Al9Ca2La (R-3m, No. 166)
functional: r2SCAN
unit cell volume (hexagonal axes): 737.0 Å³
number of atoms in the cell: 36

SnSeS (P-3m1)
functional: PBE+D3(BJ)
cell volume V (6 atoms): 144.1 Å³
volume per atom: 24.02 Å³

Hg4SeTe4Zn (R3m, No. 160)
functional: PBEsol
unit-cell volume (hexagonal axes): 965.5 Å³
number of formula units Z: 3

Cu2GeHgS2Se2 (Fmm2, No. 42)
functional: r2SCAN
cell volume V: 688.3 Å³
number of atoms in the cell: 32
volume per atom: 21.51 Å³

Ag3S3SeV (R3m, No. 160)
functional: MACE-MPA-0 (machine-learned potential)
cell volume V (hexagonal axes, 24 atoms): 702.7 Å³

SrCo2Sn2O8 (P1)
functional: PBE+U
volume of the conventional unit cell: 224.1 Å³
number of atoms in the cell: 13

GeNiPdSi (Pm, No. 6)
functional: PBE
unit cell volume (8 atoms): 116.4 Å³

S7Sc5 (C2/m, No. 12)
functional: r²SCAN+rVV10
cell volume V (Z = 2): 458.4 Å³

CoRh7 (Fm-3m, No. 225)
functional: PBEsol
remark: not the ground state
conventional cell volume (32 atoms): 423.5 Å³
volume per atom: 13.23 Å³

Ga2In2SSe3 (Pm, No. 6)
functional: HSE06+D3(BJ)
unit-cell volume: 199.8 Å³
number of formula units Z: 1

V3Se4Te2 (P3m1)
functional: rev-vdW-DF2
volume of the unit cell (Z = 1): 200.2 Å³

GeMg3Se4 (I-42m, No. 121)
functional: LDA
unit cell volume (Z = 2): 431.3 Å³
volume per atom: 26.96 Å³

NiGaO3 (P63/mmc)
functional: MACE-MPA-0 (machine-learned potential)
unit cell volume (10 atoms): 105.2 Å³

C4Mo4U (I4/m, No. 87)
functional: r2SCAN
volume of the unit cell (Z = 2): 218.2 Å³

Co3Ru (P-6m2)
functional: PBEsol
volume of the conventional unit cell: 45.04 Å³
number of formula units Z: 1

CsMnO2 (P4_12_12, No. 92)
functional: r²SCAN+U
cell volume V: 307.7 Å³
number of formula units Z: 4

HfO8TiZr2 (P-4m2, No. 115)
functional: r2SCAN
unit cell volume: 130.7 Å³
number of formula units Z: 1

Ge2MgTe6Zn (Pm, No. 6)
functional: PBEsol
unit-cell volume: 561.7 Å³
number of formula units Z: 2
volume per atom: 28.08 Å³

Al7Ga2Mn8Sn (Cmcm, No. 63)
functional: r2SCAN
volume of the conventional unit cell (72 atoms): 1085 Å³

CaGaN3Si (Cc, No. 9)
functional: PBE
unit cell volume (Z = 4): 296.4 Å³

H8SrY2 (P4/mmm, No. 123)
functional: r2SCAN
unit cell volume: 162.1 Å³
number of formula units Z: 1

CoAgPtNiAl4 (Pmmm)
functional: HSE12s
remark: doubtful: it relaxed to a cell whose proportions differ from the given one's by over 8%
cell volume V (8 atoms): 108.8 Å³

AsIn4P2Sb (P-42m, No. 111)
functional: LDA
cell volume V: 221.4 Å³
number of formula units Z: 1

B2 thorium monoantimonide
functional: r²SCAN+D3(BJ)-ATM
unit cell volume (Z = 1): 56.97 Å³

BiIn2O8P (Immm, No. 71)
functional: r²SCAN+rVV10
volume of the conventional unit cell (24 atoms): 276.3 Å³

barium triselenide (P-42_1m, No. 113)
functional: r²SCAN+rVV10
unit cell volume: 225.4 Å³
number of formula units Z: 2
volume per atom: 28.17 Å³

W (Im-3m)
functional: PET-OMat-S (machine-learned potential)
cell volume (2 atoms): 32.34 Å³

PtPb (P63/mmc)
functional: rev-vdW-DF2
unit cell volume: 90.64 Å³
number of atoms in the cell: 4
volume per atom: 22.66 Å³

Pb3SeTe2 (P-3m1, No. 164)
functional: PBEsol
cell volume V (6 atoms): 190.2 Å³

Ba3HfO9Zr2 (P-3m1, No. 164)
functional: r2SCAN
unit cell volume: 221.6 Å³
number of atoms in the cell: 15

OsPdSb6 (Pn-3, No. 201)
functional: r2SCAN
volume of the conventional unit cell: 825.6 Å³
number of atoms in the cell: 32

alpha-magnesium dichloride
functional: optPBE-vdW
unit cell volume (hexagonal axes, 9 atoms): 206.0 Å³